Calculated properties

DFT-r2SCAN run on Lu5Sn3 [P63/mcm, no. 193] finished: net magnetization = 0.00 μB per atom
DFT-r2SCAN run on BaSr2Ag3P3 [P6322, no. 182] finished: ρ_calc = 5.53 g/cm^3, signed distance to the hull of all other phases (positive above) = 11 meV per atom, cohesive energy = 3.59 eV per atom
Boltzmann equation in PET-MAD, on a structure that the potential relaxed and DFT didn't run on K2SiAs2 [Ibam, no. 72], temperature: 300, grain: 50 finished: off-diagonal share of the lattice thermal conductivity at room temperature in an MLIP-based BTE calculation = 7 %, Γ_4ph/Γ_total of heat-carrying modes (300 K, BTE, ML potential) = 12 %, cutoff MFP giving half of the total lattice thermal conductivity at room temperature by the BTE with a machine-learned force field = 12.8 nm, mean LTC in 50 nm grains at room temperature from Boltzmann transport calculations using a machine-learned force field = 1.05 W/mK
DFT-HSE06 run on rhombohedral antimony triiodide finished: computed minimum vertical gap between the valence and conduction bands = 2.61 eV [expt.: band gap = 2.2 eV]
r2SCAN+U run on Fr2RbMnO4 [P21/m, no. 11] finished: maximum local moment m_max = 1.54 μ_B, net magnetization = 0.00 T, energy of the lowest non-ferromagnetic order relative to the ferromagnetic state = -1 meV per magnetic atom
PBEsol+DMFT at 600 K, paramagnetic run on Bi2CoFeO6 [I4mm, no. 107], double counting: following, kelvin: 600 finished: band gap of the paramagnetic state from DMFT = 2.1 eV, largest long-time local moment (z component, paramagnetic DMFT) = 4.7 μ_B, largest instantaneous local magnetic moment along one axis from DMFT = 4.70 μ_B
WC run on CoCu [P-6m2, no. 187], -1.6% isotropic strain within the (11-20) plane finished: net magnetization = 0.83 μB per atom
DFT-r2SCAN run on TlTcO4 [I41/a] finished: dn_avg/dP = 69.83 10⁻³ per GPa, highest AO figure of merit for longitudinal acoustic waves = 247.89 10⁻¹⁵ s³/kg, maximum Brillouin figure of merit n⁷p²/(ρv) = 2148.5 10⁻⁹ m² s/kg
DFT-r2SCAN run on HfTa2W2C5 [Imm2, no. 44], uniaxial strain ∥ [010]: +2.4%, transverse dimensions constant finished: computed band gap = 0.00 eV
DFT (LDA) run on rock-salt TiN [Fm-3m] finished: density of states within about 0.4 eV of the Fermi energy = 0.396 states/eV per atom
GW (G0W0@PBE) run on alpha-boron [R-3m, no. 166], -3% isotropic strain within the (0001) plane finished: computed lowest direct band-gap energy E_dir = 1.664 eV [expt.: B (amorphous): smallest direct gap = 2.08 eV (298 K, onset of direct absorption, tentative assignment, 0.37 um film, optical absorption)]
PET-OMAD-S (machine-learned potential) run on zinc-blende CdTe [F-43m], +3% biaxial strain in the (001) plane finished: energy relative to the unstrained structure = 7.135 meV per atom, mean in-plane stress σ∥ (positive = tensile) = 1.050 GPa